First-principles data

Crystal	Functional	Remark	Result	observed
Pd(001) on Al2O3(100) (β-gallia structure)	r2SCAN+rVV10	this method failed a lab check: a work of adhesion's change between two substrates	separation work 0.860 J m-2; work of adhesion (lesser of the work of separation and twice the metal surface energy) 0.865 J m-2; wetting angle 126 °	Pd on Al2O3: work of adhesion 0.477 J/m² (polycrystal, liquid metal)
Ti₃Al(101̄0)/hexagonal BN(0001), lattice match 2	r2SCAN+rVV10	this method failed a lab check: work of separation	ideal work of separation (W_sep) 0.617 J m-2	-
P63mc BeO(11-20) on R-3m RbLaSe2(10-14)	r2SCAN+rVV10	-	ideal work of separation (W_sep) 0.435 J m-2; shortest nearest-neighbour distance across the interface 2.47 angstrom; interfacial dipole 0.287 eV	-
CrSb(0001)/TaSb₂(201̄)	r2SCAN+rVV10	-	ideal work of separation (W_sep) 1.81 J m-2; shortest nearest-neighbour distance across the interface 2.59 angstrom; ΔΦ (CrSb relative to TaSb₂) -1.46 eV	-
Pm-3m TiRu(110) on Pm-3m VRh3(110)	r2SCAN+rVV10	-	ideal work of separation (W_sep) 4.68 J m-2; shortest nearest-neighbour distance across the interface 2.38 angstrom; ΔΦ (TiRu relative to VRh₃) 0.28 eV	-
NaBr(100)/SnO₂(100), lattice match 2	r2SCAN+rVV10	-	ideal work of separation (W_sep) 0.315 J m-2; shortest nearest-neighbour distance across the interface 2.35 angstrom; interfacial dipole -0.971 eV	-
MgTe(101̄0)/CaPdF₆(112̄0), lattice match 3	r2SCAN+rVV10	-	ideal work of separation (W_sep) 3.59 J m-2; shortest nearest-neighbour distance across the interface 1.83 angstrom; interfacial dipole -1.49 eV	-
MgRh₂O₄(100)/monoclinic Ga₂O₃(100)	r2SCAN+rVV10	-	ideal work of separation (W_sep) 1.45 J m-2; shortest nearest-neighbour distance across the interface 1.93 angstrom; interfacial dipole -0.138 eV	-
cubic CdSe(110)/K₂S₃(110)	r2SCAN+rVV10	-	ideal work of separation (W_sep) 0.36 J m-2; shortest nearest-neighbour distance across the interface 2.63 angstrom; interfacial dipole 1.47 eV	-
CuInS₂(110)/LaOF(100)	r2SCAN+rVV10	-	ideal work of separation (W_sep) 1.23 J m-2; shortest nearest-neighbour distance across the interface 2.04 angstrom; interfacial dipole 2.48 eV	-
SrCu₂O₂(101)/ZnAl₂Se₄(100)	r2SCAN+rVV10	-	ideal work of separation (W_sep) 0.44 J m-2; shortest nearest-neighbour distance across the interface 2.44 angstrom; interfacial dipole -1.55 eV	-
TiSi₂(010) (Cmcm)/Ba₃W₂O₉(011̄2)	r2SCAN+rVV10	this method failed a lab check: work of separation	ideal work of separation (W_sep) 1.02 J m-2	-